| Crystal | Symmetry | Functional | Result |
|---|---|---|---|
| Ca2MnIr2 intermetallic | Immm, No. 71 | DFT (r2SCAN) | bare plasma frequency ωpl 3.02 eV; √⟨v_F²⟩ 3.83 ×10⁵ m/s; figure of merit ρ0λ 23.3 ×10⁻¹⁶ Ω m²; minimum plasma energy ħω_p 2.25 eV; maximum plasma frequency 3.92 eV; ρλ product along the best axis 14.7 ×10⁻¹⁶ Ω m² |
| MnRh3In2 | P-3m1 | DFT (r2SCAN) | bare plasma frequency ωpl 4.39 eV; √⟨v_F²⟩ 7.33 ×10⁵ m/s; figure of merit ρ0λ 19.8 ×10⁻¹⁶ Ω m²; minimum plasma energy ħω_p 3.90 eV; maximum plasma frequency 4.62 eV; ρλ product along the best axis 18.4 ×10⁻¹⁶ Ω m² |
| Ba3Pt2Sb3 (barium platinum antimonide) | Cmcm, No. 63 | r2SCAN+rVV10 | bare plasma frequency ωpl 1.94 eV; √⟨v_F²⟩ 4.47 ×10⁵ m/s; figure of merit ρ0λ 63.4 ×10⁻¹⁶ Ω m²; minimum plasma energy ħω_p 0.46 eV; maximum plasma frequency 3.11 eV; ρλ product along the best axis 26.2 ×10⁻¹⁶ Ω m² |
| CdIrCl6 | C2 | r2SCAN+rVV10 | bare plasma frequency ωpl 1.07 eV; √⟨v_F²⟩ 1.37 ×10⁵ m/s; figure of merit ρ0λ 62.7 ×10⁻¹⁶ Ω m²; minimum plasma energy ħω_p 0.90 eV; maximum plasma frequency 1.21 eV; ρλ product along the best axis 50.7 ×10⁻¹⁶ Ω m² |
| Ni5SnP (nickel tin phosphide) | P4/mmm, No. 123 | DFT (r2SCAN) | bare plasma frequency ωpl 3.98 eV; √⟨v_F²⟩ 3.36 ×10⁵ m/s; figure of merit ρ0λ 12.1 ×10⁻¹⁶ Ω m²; minimum plasma energy ħω_p 3.79 eV; maximum plasma frequency 4.32 eV; ρλ product along the best axis 11.6 ×10⁻¹⁶ Ω m² |
| Hf5MoFe4 intermetallic | P4/mmm, No. 123 | DFT (r2SCAN) | bare plasma frequency ωpl 3.82 eV; √⟨v_F²⟩ 3.86 ×10⁵ m/s; figure of merit ρ0λ 14.2 ×10⁻¹⁶ Ω m²; minimum plasma energy ħω_p 1.97 eV; maximum plasma frequency 4.46 eV; ρλ product along the best axis 10.4 ×10⁻¹⁶ Ω m² |
| TlV3S5 (thallium vanadium sulfide) | C2/m, No. 12 | DFT (r2SCAN) | bare plasma frequency ωpl 0.63 eV; √⟨v_F²⟩ 1.34 ×10⁵ m/s; figure of merit ρ0λ 178 ×10⁻¹⁶ Ω m²; minimum plasma energy ħω_p 0.36 eV; maximum plasma frequency 0.86 eV; ρλ product along the best axis 105 ×10⁻¹⁶ Ω m² |
| MgPd3Au intermetallic | C2/c, No. 15 | DFT (r2SCAN) | bare plasma frequency ωpl 4.59 eV; √⟨v_F²⟩ 5.94 ×10⁵ m/s; figure of merit ρ0λ 15.2 ×10⁻¹⁶ Ω m²; minimum plasma energy ħω_p 3.69 eV; maximum plasma frequency 5.44 eV; ρλ product along the best axis 11.5 ×10⁻¹⁶ Ω m² |
| Rh4PtGa5 intermetallic | P4/mmm, No. 123 | DFT (r2SCAN) | bare plasma frequency ωpl 4.63 eV; √⟨v_F²⟩ 5.67 ×10⁵ m/s; figure of merit ρ0λ 15.3 ×10⁻¹⁶ Ω m²; minimum plasma energy ħω_p 4.42 eV; maximum plasma frequency 5.04 eV; ρλ product along the best axis 14.2 ×10⁻¹⁶ Ω m² |
| TiNi5Ga2 intermetallic | I4/mmm, No. 139 | DFT (r2SCAN) | bare plasma frequency ωpl 3.32 eV; √⟨v_F²⟩ 4.30 ×10⁵ m/s; figure of merit ρ0λ 21.2 ×10⁻¹⁶ Ω m²; minimum plasma energy ħω_p 3.14 eV; maximum plasma frequency 3.41 eV; ρλ product along the best axis 19.2 ×10⁻¹⁶ Ω m² |
| Y3Rh4In4 intermetallic | Immm, No. 71 | DFT (r2SCAN) | bare plasma frequency ωpl 3.24 eV; √⟨v_F²⟩ 4.14 ×10⁵ m/s; figure of merit ρ0λ 20.5 ×10⁻¹⁶ Ω m²; minimum plasma energy ħω_p 2.63 eV; maximum plasma frequency 4.04 eV; ρλ product along the best axis 13.3 ×10⁻¹⁶ Ω m² |
| CsCl-type PdY | - | DFT (r2SCAN) | bare plasma frequency ωpl 6.54 eV; √⟨v_F²⟩ 7.83 ×10⁵ m/s; figure of merit ρ0λ 9.06 ×10⁻¹⁶ Ω m² |
| Y2HfRh5B2 | P4/mbm | DFT (r2SCAN) | bare plasma frequency ωpl 3.49 eV; √⟨v_F²⟩ 5.50 ×10⁵ m/s; figure of merit ρ0λ 23.0 ×10⁻¹⁶ Ω m²; minimum plasma energy ħω_p 1.96 eV; maximum plasma frequency 5.37 eV; ρλ product along the best axis 10.0 ×10⁻¹⁶ Ω m² |
| Ba2Au3Ga5 intermetallic | Ibam, No. 72 | DFT (r2SCAN) | bare plasma frequency ωpl 3.61 eV; √⟨v_F²⟩ 5.05 ×10⁵ m/s; figure of merit ρ0λ 20.7 ×10⁻¹⁶ Ω m²; minimum plasma energy ħω_p 3.08 eV; maximum plasma frequency 4.00 eV; ρλ product along the best axis 16.1 ×10⁻¹⁶ Ω m² |
| Na3PaPu2Se6 (sodium protactinium plutonium selenide) | C2/m, No. 12 | r2SCAN+rVV10 | bare plasma frequency ωpl 0.51 eV; √⟨v_F²⟩ 0.57 ×10⁵ m/s; figure of merit ρ0λ 121 ×10⁻¹⁶ Ω m²; minimum plasma energy ħω_p 0.22 eV; maximum plasma frequency 0.69 eV; ρλ product along the best axis 71.9 ×10⁻¹⁶ Ω m² |
| ordered Ba1.5Sr0.5LaTe3 | C2/m, No. 12 | r2SCAN+rVV10 | bare plasma frequency ωpl 2.98 eV; √⟨v_F²⟩ 5.85 ×10⁵ m/s; figure of merit ρ0λ 33.2 ×10⁻¹⁶ Ω m²; minimum plasma energy ħω_p 2.80 eV; maximum plasma frequency 3.06 eV; ρλ product along the best axis 31.3 ×10⁻¹⁶ Ω m² |